First-principles data

| Crystal | Symmetry | Case | Functional | Remark | Result |
|---|---|---|---|---|---|
| chalcopyrite CdGeP2 | - | n-type carriers | HSE06 + SOC | - | Seebeck coefficient at 300 K and a carrier concentration of 1e+18 cm⁻³ -221 μV/K; Seebeck coefficient at 300 K and a carrier concentration of 1e+19 cm⁻³ -78 μV/K; Seebeck coefficient at 300 K and a carrier concentration of 1e+20 cm⁻³ -94 μV/K |
| ScSe2 | C2/m | electrons | HSE06 + SOC | - | Seebeck coefficient at 300 K and a carrier concentration of 1e+18 cm⁻³ -554 μV/K; Seebeck coefficient at 300 K and a carrier concentration of 1e+19 cm⁻³ -357 μV/K; Seebeck coefficient at 300 K and a carrier concentration of 1e+20 cm⁻³ -172 μV/K; Seebeck coefficient at 300 K and a carrier concentration of 1e+21 cm⁻³ -39 μV/K |
| CdZn7Se8 | F-43m | holes | r2SCAN + SOC | - | Seebeck coefficient at 300 K and a carrier concentration of 1e+18 cm⁻³ 510 μV/K; Seebeck coefficient at 300 K and a carrier concentration of 1e+19 cm⁻³ 314 μV/K; Seebeck coefficient at 300 K and a carrier concentration of 1e+20 cm⁻³ 139 μV/K; Seebeck coefficient at 300 K and a carrier concentration of 1e+21 cm⁻³ 48 μV/K |
| Sb2SeS2 | Pnma, No. 62 | holes in the valence band | HSE06 + SOC | - | Seebeck coefficient at 300 K and a carrier concentration of 1e+18 cm⁻³ 362 μV/K; Seebeck coefficient at 300 K and a carrier concentration of 1e+19 cm⁻³ 184 μV/K; Seebeck coefficient at 300 K and a carrier concentration of 1e+20 cm⁻³ 65 μV/K; Seebeck coefficient at 300 K and a carrier concentration of 1e+21 cm⁻³ 48 μV/K |
| orthorhombic KSCN | - | holes in the valence band | HSE06 + SOC | - | Seebeck coefficient at 300 K and a carrier concentration of 1e+18 cm⁻³ 627 μV/K; Seebeck coefficient at 300 K and a carrier concentration of 1e+19 cm⁻³ 429 μV/K; Seebeck coefficient at 300 K and a carrier concentration of 1e+20 cm⁻³ 236 μV/K; Seebeck coefficient at 300 K and a carrier concentration of 1e+21 cm⁻³ 76 μV/K |
| Mg2NiH4 | C2/c, No. 15 | holes in the valence band | r2SCAN + SOC | - | Seebeck coefficient at 300 K and a carrier concentration of 1e+18 cm⁻³ 683 μV/K; Seebeck coefficient at 300 K and a carrier concentration of 1e+19 cm⁻³ 485 μV/K; Seebeck coefficient at 300 K and a carrier concentration of 1e+20 cm⁻³ 290 μV/K; Seebeck coefficient at 300 K and a carrier concentration of 1e+21 cm⁻³ 121 μV/K |
| MgGeP2 | P-4m2, No. 115 | holes in the valence band | r2SCAN + SOC | The undoped crystal's own electrons and holes change the coefficient by 10 μV/K or more up to 10¹⁸ per cm³ at 600 K and up to 10¹⁹ at 900 K, and the second set's often at heavier doping and lower temperature too. Those values, of which some even have their sign reversed, hang on the gap, and on giving electrons and holes the same relaxation time. r2SCAN usually makes a gap too narrow. HSE06 gives these bands a gap of 1.01 eV | Seebeck coefficient at 300 K and a carrier concentration of 1e+18 cm⁻³ 656 μV/K; Seebeck coefficient at 300 K and a carrier concentration of 1e+19 cm⁻³ 459 μV/K; Seebeck coefficient at 300 K and a carrier concentration of 1e+20 cm⁻³ 267 μV/K; Seebeck coefficient at 300 K and a carrier concentration of 1e+21 cm⁻³ 109 μV/K |
| Sr2MgBi2 | Cmc21, No. 36 | holes in the valence band | HSE06 + SOC | - | Seebeck coefficient at 300 K and a carrier concentration of 1e+18 cm⁻³ 371 μV/K; Seebeck coefficient at 300 K and a carrier concentration of 1e+19 cm⁻³ 196 μV/K; Seebeck coefficient at 300 K and a carrier concentration of 1e+20 cm⁻³ 76 μV/K |